Simulation summary

formula & space group & theory & result & experiment \\
\hline
mercury gold iodide (HgAuI₃) & Cc & r2SCAN+rVV10 & volumetric mass density 6.80 g/cm³; energy above the convex hull of competing phases 45 meV atom⁻¹; cohesive energy (E_coh) 1.95 eV/atom & - \\
BN & P6̄m2 & optB86b-vdW & volumetric mass density 2.32 g/cm³ & BN (cubic (cBN), F-43m): density = 3.43 g/cm³ (293 K) \\
Na6Li2Hg & I4/mmm & r2SCAN & volumetric mass density 2.14 g/cm³; energy above the convex hull of competing phases 17 meV atom⁻¹; cohesive energy (E_coh) 1.21 eV/atom; density of states at the Fermi energy 0.41 per eV per atom & - \\
K5HfTe3Cl3 & P21/m & r2SCAN+rVV10 & volumetric mass density 3.63 g/cm³; energy above the convex hull of competing phases 41 meV atom⁻¹; cohesive energy (E_coh) 3.59 eV/atom & - \\
potassium telluride (KTe₃) & C2/m & r2SCAN+rVV10 & volumetric mass density 4.30 g/cm³; cohesive energy (E_coh) 2.56 eV/atom; density of states at the Fermi energy 0.451 per eV per atom & - \\
lanthanum palladium germanide (La₃Pd₄Ge₄) & Immm & PBEsol & volumetric mass density 8.27 g/cm³; density of states at the Fermi energy 0.67 per eV per atom & - \\
AgGaCl4 & P-42c & r2SCAN+D4 & volumetric mass density 3.14 g/cm³ & - \\
lanthanum gadolinium iron silicide (LaGdFeSi₂) & C2/m & PBE & volumetric mass density 6.62 g/cm³; cohesive energy (E_coh) 5.00 eV/atom; density of states at the Fermi energy 0.53 per eV per atom & - \\
Ba-Hg-Sn compound BaHgSn & P6₃/mmc & r2SCAN & volumetric mass density 7.38 g/cm³; energy above the convex hull of competing phases -28 meV atom⁻¹; cohesive energy (E_coh) 2.62 eV/atom; density of states at the Fermi energy 0.07 per eV per atom & - \\
RbBaOF & P4/mmm & r2SCAN+rVV10 & volumetric mass density 5.06 g/cm³; energy above the convex hull of competing phases 77 meV atom⁻¹; cohesive energy (E_coh) 4.49 eV/atom & - \\
rubidium lead chloride (Rb₂PbCl₆) & Fm3̄m & r2SCAN & volumetric mass density 3.60 g/cm³; energy above the convex hull of competing phases -48 meV atom⁻¹; cohesive energy (E_coh) 2.91 eV/atom & - \\
ScWB4 & Immm & r2SCAN & volumetric mass density 8.31 g/cm³; cohesive energy (E_coh) 6.80 eV/atom; density of states at the Fermi energy 0.27 per eV per atom & - \\
rubidium palladium fluoride (Rb₂PdF₆) & Fm3̄m & r2SCAN & volumetric mass density 4.18 g/cm³; cohesive energy (E_coh) 3.55 eV/atom & - \\
CuTe₂Cl & P2₁/c & r2SCAN+rVV10 & volumetric mass density 5.40 g/cm³; energy above the convex hull of competing phases -46 meV atom⁻¹; cohesive energy (E_coh) 2.98 eV/atom & - \\
Ti₃Ru₃SiP₂ & P6̄2m & PBE & volumetric mass density 7.06 g/cm³; energy above the convex hull of competing phases 5 meV atom⁻¹; cohesive energy (E_coh) 6.29 eV/atom; density of states at the Fermi energy 0.69 per eV per atom & - \\
sodium lanthanum technetium oxide (NaLaTc₂O₆) & R32 & r2SCAN & volumetric mass density 6.31 g/cm³; energy above the convex hull of competing phases -28 meV atom⁻¹; cohesive energy (E_coh) 5.75 eV/atom & - \\
lithium lanthanum manganese telluride (LiLaMnTe₃) & Cmcm & r2SCAN & volumetric mass density 5.92 g/cm³; energy above the convex hull of competing phases 46 meV atom⁻¹; cohesive energy (E_coh) 3.82 eV/atom & - \\
BaMnO2 & P3121 & r2SCAN & volumetric mass density 5.51 g/cm³; energy above the convex hull of competing phases -15 meV atom⁻¹; cohesive energy (E_coh) 5.16 eV/atom & - \\
Li-Cu-Al compound LiCuAl & P6₃/mmc & PBEsol & volumetric mass density 4.00 g/cm³; density of states at the Fermi energy 0.26 per eV per atom & - \\
Ti2CO2 & R-3m & r2SCAN+rVV10 & volumetric mass density 4.22 g/cm³; energy above the convex hull of competing phases 160 meV atom⁻¹; cohesive energy (E_coh) 6.93 eV/atom & - \\
iron cobalt palladium nitride (FeCo₂PdN) & P4/mmm & r2SCAN & volumetric mass density 8.85 g/cm³; energy above the convex hull of competing phases 10 meV atom⁻¹; cohesive energy (E_coh) 4.70 eV/atom; density of states at the Fermi energy 0.56 per eV per atom & - \\
cesium niobium oxide (Cs₃NbO₄) & P2₁/m & r2SCAN & volumetric mass density 4.57 g/cm³; energy above the convex hull of competing phases -146 meV atom⁻¹; cohesive energy (E_coh) 4.85 eV/atom & - \\
Mg-Pd-Be compound MgPdBe₄ & F4̄3m & r2SCAN+rVV10 & volumetric mass density 4.50 g/cm³; energy above the convex hull of competing phases -21 meV atom⁻¹; cohesive energy (E_coh) 3.96 eV/atom; density of states at the Fermi energy 0.11 per eV per atom & - \\
BaMgSiO₄ & P6₃ & r2SCAN & volumetric mass density 4.00 g/cm³; energy above the convex hull of competing phases 22 meV atom⁻¹; cohesive energy (E_coh) 5.99 eV/atom & - \\
KGaSbH & P3m1 & r2SCAN & volumetric mass density 3.91 g/cm³; energy above the convex hull of competing phases -41 meV atom⁻¹; cohesive energy (E_coh) 2.58 eV/atom & - \\
La-Th compound LaTh₂ & I4/mmm & r2SCAN & volumetric mass density 10.05 g/cm³; cohesive energy (E_coh) 5.23 eV/atom; density of states at the Fermi energy 1.508 per eV per atom & - \\
La2Rh17 & R-3m & r2SCAN & volumetric mass density 11.06 g/cm³; energy above the convex hull of competing phases 71 meV atom⁻¹; cohesive energy (E_coh) 5.44 eV/atom; density of states at the Fermi energy 1.26 per eV per atom & - \\
Y-Co-Ga compound YCoGa₅ & P4/mmm & PBE & volumetric mass density 6.74 g/cm³; energy above the convex hull of competing phases -6 meV atom⁻¹; cohesive energy (E_coh) 3.65 eV/atom; density of states at the Fermi energy 0.30 per eV per atom & - \\
NaBa2ReO6 & Fm-3m & PBE & volumetric mass density 6.55 g/cm³; cohesive energy (E_coh) 5.46 eV/atom & - \\
ThO(CN₂) & C2/m & r2SCAN & volumetric mass density 6.39 g/cm³; cohesive energy (E_coh) 6.92 eV/atom & - \\
gadolinium aluminum tungsten oxide (GdAlWO₆) & Pc & r2SCAN+U & volumetric mass density 7.35 g/cm³ & - \\
Sr-Ag-Tl compound SrAg₂Tl & Fm3̄m & r2SCAN & volumetric mass density 8.55 g/cm³; energy above the convex hull of competing phases 133 meV atom⁻¹; cohesive energy (E_coh) 2.57 eV/atom; density of states at the Fermi energy 0.49 per eV per atom & - \\